{"formula": "SrCuSF", "sg": "P4/nmm", "xc": "r2SCAN+D3(BJ)", "volume of the unit cell (8 atoms) [Å³]": 132.0}
{"formula": "Ti2Ta5", "sg": "I4/mmm", "xc": "r²SCAN", "volume of the unit cell (Z = 2) [Å³]": 250.9}
{"formula": "L-SbOF", "xc": "rev-vdW-DF2", "volume of the unit cell [Å³]": 209.4, "number of formula units Z": 4}
{"formula": "ScWN3", "sg": "Pm", "xc": "GGA-PBEsol", "volume of the unit cell (Z = 1) [Å³]": 67.18}
{"formula": "C8H12S4", "sg": "P-1", "xc": "PET-OMAD-S+D3(BJ) (machine-learned potential)", "volume of the unit cell (Z = 1) [Å³]": 240.9}
{"formula": "D03-ordered Fe3Al", "xc": "SevenNet-l3i5 (machine-learned potential)", "volume of the unit cell [Å³]": 189.6, "number of atoms in the cell": 16}
{"formula": "Mn3Co4Ge", "sg": "P4/mmm", "xc": "r²SCAN", "volume of the unit cell (8 atoms) [Å³]": 91.92}
{"formula": "BaBi2O4", "sg": "R-3m", "xc": "rVV10", "volume of the unit cell (hexagonal axes) [Å³]": 439.2, "number of atoms in the cell": 21, "volume per atom [Å³]": 20.91}
{"formula": "dhcp Al", "xc": "GGA-PBEsol", "volume of the unit cell (4 atoms) [Å³]": 65.00}
{"formula": "LaPdTe", "sg": "P-6m2", "xc": "r2SCAN+rVV10", "volume of the unit cell [Å³]": 75.74, "number of atoms in the cell": 3}
{"formula": "Ba2SnO3", "sg": "P21/c", "xc": "r²SCAN", "volume of the unit cell [Å³]": 505.2, "number of atoms in the cell": 24}
{"formula": "AgScTe2", "sg": "I-42d", "xc": "GGA-PBEsol", "volume of the unit cell (Z = 4) [Å³]": 523.3}
{"formula": "MgZnSe2", "sg": "R3m", "xc": "LDA", "volume of the unit cell (hexagonal axes) [Å³]": 280.7, "number of formula units Z": 3}
{"formula": "Fe3Zn", "sg": "R-3m", "xc": "optPBE-vdW", "volume of the unit cell (hexagonal axes, 12 atoms) [Å³]": 138.5}
{"formula": "Sr5CaAg4Li2", "sg": "C2/m", "xc": "HSE06", "volume of the unit cell [Å³]": 773.1, "number of formula units Z": 2, "volume per atom [Å³]": 32.21}
{"formula": "MgZnO2", "sg": "R-3m", "xc": "SevenNet-l3i5 (machine-learned potential)", "volume of the unit cell (hexagonal axes) [Å³]": 119.0, "number of atoms in the cell": 12}